First-principles data

[mTASK] Ca₂AuN (space group R3̄m, No. 166) (remark: doubtful): harmonic mean of the directional hole effective masses = 2.774 m0
[r²SCAN+D3(BJ)] InGa5Sb6 (space group P3m1), -3% biaxial strain in the (10-10) plane: calculated band gap = 0.0 eV
[r²SCAN+rVV10] MnSn₄Se₅ (space group I4, No. 79): B_0 = 38 GPa
[r²SCAN shifted to the HSE06 gap] SrMgB₂O₅ (space group P2₁/c, No. 14): photon energy at which the direct absorption coefficient reaches 1 μm⁻¹ = 7.04 eV, calculated E_onset − E_g = 0.42 eV, photon energy at which the direct absorption coefficient reaches 10 μm⁻¹ = 8.21 eV, direct contribution to the absorption coefficient at 589 nm = 0.00 per μm, ideal solar conversion efficiency of a 0.5 micron thick PV cell without phonon-assisted absorption = 0.0 %
[r²SCAN+rVV10] K₃Sc₂NpTe₆ (space group C2/m, No. 12): effective mass of electrons = 0.77 m0
[r²SCAN+rVV10] lanthanum fluoride selenide (101̄0) [P6₃/mmc] covered by barium zirconate (100) [Pm3̄m]: ideal work of separation = 0.937 J/m^2, shortest distance across the interface = 2.39 Å, interfacial dipole shift = -1.43 eV
[r²SCAN+rVV10] aluminum phosphide (110) [F4̄3m] covered by lanthanum rhodate (100) [Pnma]: ideal work of separation = 2.50 J/m^2, shortest distance across the interface = 1.78 Å, interfacial dipole shift = -0.76 eV
[r²SCAN+rVV10] La₄YAs₅ (space group I4/m, No. 87): optical dielectric constant (real part, 633 nm) = 8.3, ε″(633 nm) = 8.8
[GGA-PBEsol] Rb₂CdI₃Cl (space group Immm, No. 71): enthalpy of formation = -1.3 eV atom⁻¹
[r²SCAN] Mo₂AlB₂ (space group P4/mbm, No. 127): 4d-projected electron count per Mo site in the occupied bands = 5.3, centre of gravity of the occupied Mo 4d states with respect to the Fermi energy = -2.91 eV, 3p-projected electron count per Al site in the occupied bands = 1.8, centre of gravity of the occupied Al 3p states with respect to the Fermi energy = -4.72 eV, 2p-projected electron count per B site in the occupied bands = 2.5, centre of gravity of the occupied B 2p states with respect to the Fermi energy = -4.42 eV
[r²SCAN] Y₃TaO₇ (space group P1̄, No. 2): conduction-band effective mass at 5° from the c axis = 0.98 m0, electron effective mass m* along a direction tilted 8° from the reciprocal axis b* = 2.3 m0
[HSE] Li₂CaAg₂As₂ (space group R3̄m, No. 166) (remark: doubtful: it includes the strain energy of another functional's geometry): enthalpy of formation = -0.7 eV atom⁻¹
[r²SCAN] Sc₆PS₄ (space group Cmcm, No. 63): ε_2 at 3 eV excluding the intraband (Drude) term = 3.8, ε_2 at 5 eV excluding the intraband (Drude) term = 6.1
[r²SCAN] La₃RhSn (space group Pnma, No. 62): V/N = 31 Å^3/atom
[r²SCAN+rVV10] C20H34N2NiO4P2S4 (space group P-1): m*_DOS (electrons) = 7.7 m0, effective density of states in the conduction band at 300 K = 5.3e+20 cm^-3, gap to the next-higher conduction band in the same spin channel = 0.20 eV, energy separation to the opposite-spin conduction band minimum = 0.52 eV, effective mass of a hole (m*_h) = 11 m0, valence-band density-of-states effective mass = 4.9 m0
[r²SCAN] La2AuAl3 (space group P63/mmc): EFG V_zz (La) = 17.8 ×10²¹ V/m², EFG asymmetry parameter η at the La site = 0.00, magnitude of C_Q(La) = 88.8 MHz, highest ν_NQR(La) = 19.0 MHz, EFG V_zz (Al) = 1.56 ×10²¹ V/m², EFG asymmetry parameter η at the Al site = 0.23
[OFR2] CuSn2O3 (space group P4mm), -1.5% uniaxial strain along [110]: density of states N(E) averaged over approximately E_F ± 0.4 eV = 0.247 states/eV per atom
[r²SCAN+rVV10 with HSE06 band edges] PtS2 (space group R-3m), N on S's site: acceptor ionization energy (−/0) = 1.38 eV, (−/0) acceptor level below the conduction band = 0.38 eV
[PBEsol+DMFT] NbSe₂ (space group C2/m, No. 12): maximum long-time d-shell magnetic moment in the paramagnetic phase = 0.185 μ_B, max. instantaneous d moment = 1.707 μ_B, quasiparticle mass enhancement = 1.125
[r²SCAN+U] Ni3Fe2Sb(PO4)6 (space group R3): EFG V_zz (Sb) = 0.03 ×10²¹ V/m²
[GGA-PBEsol] ordered Sr₀.₂₅Ca₀.₇₅Se (space group Pm3̄m, No. 221): ρ_calc = 4.089 g/cm3, ⟨d_NN⟩ = 2.984 Å, a = 5.969 Å, mean interatomic distance between strontium and its 6 nearest neighbouring atoms = 2.984 Å, mean interatomic distance between calcium and its 6 nearest neighbouring atoms = 2.984 Å
[r²SCAN+rVV10] Zr₃O (0001) [R3̄c] covered by pentamolybdenum trisilicide (101) [I4/mcm]: ideal work of separation = 4.46 J/m^2, shortest distance across the interface = 2.51 Å, work function difference (Mo₅Si₃ minus Zr₃O) = 0.104 eV
[r²SCAN+rVV10] Mg₂HgZn₂Se₅ (space group I4̄m2, No. 119), (1110)-oriented surface, Mg₂HgZn₂Se₅ termination above Mg₂HgZn₂Se₅: specific surface energy = 0.5 J/m^2
[PBEsol+DMFT at 600 K with a fixed double counting] MoCrRu₄ZnAl (space group P4/mmm, No. 123), double counting: fixed, bands: pbesol, kelvin: 600: magnetic-ion share of the DMFT DOS at the gap edge where that share is smaller (0 if gapless or if a wide band sets the gap) = 0.00 %
[r²SCAN] ZrRhPdAl (space group F4̄3m, No. 216): calculated band gap = 0.0 eV
[r²SCAN] Mg₂Ir₅GaB₂ (space group P4/mbm, No. 127): EFG V_zz (Mg) = 0.50 ×10²¹ V/m², EFG asymmetry parameter η at the Mg site = 0.93, magnitude of C_Q(Mg) = 2.42 MHz, highest ν_NQR(Mg) = 0.648 MHz, EFG V_zz (Ga) = 4.62 ×10²¹ V/m², EFG asymmetry parameter η at the Ga site = 0.00
[r²SCAN] Eu₂Pt₂In (space group C2/c, No. 15): B_0 = 77 GPa
[r²SCAN] CuAlSSe (space group I4̄2d, No. 122), random solid solution: enthalpy of formation = -0.9 eV atom⁻¹
[r²SCAN+U] NaFe₃O₅ (space group Pnnm, No. 58): shear modulus G = 63.6 GPa, E = 164 GPa, Poisson ratio (ν) = 0.29, ρ_calc = 4.61 g/cm3, bulk modulus under hydrostatic loading = 129 GPa, universal anisotropy = 0.45
[r²SCAN+SOC] SrGaAsO (space group P6₃mc, No. 186), p-type conduction: highest power factor normalised by the relaxation time at 300 K = 6.8 ×10¹⁰ W/(m K² s), highest power factor normalised by the relaxation time at 600 K = 23 ×10¹⁰ W/(m K² s), highest power factor normalised by the relaxation time at 900 K = 41 ×10¹⁰ W/(m K² s)
[DD-RSH-CAM] Na3As-type Rb₃Sb, Te_Sb: (0/+) donor level above the valence band = 0.99 eV, donor ionization energy (0/+) = 0.02 eV
[HSE] C₆H₆N₄S₄ (space group C2/c, No. 15): calculated direct band gap = 4.42 eV, calculated SOC-corrected band gap = 4.39 eV